First-principles data

WO3 in P2_12_12_1 (absolute temperature 600 K) was studied in DFT (r2SCAN), where its lattice thermal conductivity (a) equals 4.3 W/(m K), its lattice thermal conductivity (b) equals 5.3 W/(m K) and its lattice thermal conductivity (c) equals 3.0 W/(m K).

CaLi2SiSe4 in I-42m was studied in DFT (r2SCAN), where its electron density of states mass equals 0.42 m_e, its effective density of conduction states at 300 K equals 6.8e+18 per cm³, its distance to the next conduction band equals 1.46 eV, its hole mass equals 0.63 m_e, its hole density of states mass equals 0.64 m_e and its effective density of valence states at 300 K equals 1.3e+19 per cm³.

CsB3O5 in P2_12_12_1 was studied in DFT (r2SCAN), where its highest phonon frequency equals 1533 cm-1, its highest longitudinal phonon frequency at gamma equals 1533 cm-1, its mean phonon frequency equals 625 cm-1, its Debye temperature of the mean phonon frequency equals 1200 K, its widest phonon gap equals 141 cm-1 and its zero point energy equals 116.3 meV/atom.

Within r2SCAN+rVV10 with HSE06 band edges, a zinc vacancy in kesterite ZnCu2GeTe4 (defect formation energy minimized over growth conditions) is found to have a formation energy with Fermi level in mid gap of 0.52 eV.

Within DFT-PBEsol, Zn3La2Sr in P4/mmm (remark: without LO-TO splitting) is found to have a top optical phonon of 129 cm⁻¹.

Within DFT (r2SCAN), C-type GaP3O9 (001) (remark: may be polar) is found to have a surface energy of 1.31 J/m².

InSiTe2S in C2 (at 0.5 GPa) was studied in r2SCAN+D3(BJ), where its calculated smallest direct gap equals 1.159 eV.

Within r2SCAN+U shifted to the HSE06 gap, RuCoBa2O6 in Cm is found to have a calculated onset above band gap of 0.18 eV, an onset of direct absorption at 10 per μm of 2.33 eV, a direct absorption at 589 nm of 1.0 per μm and an efficiency of an ideal solar cell 0.5 μm thick by direct absorption of 21.8 %.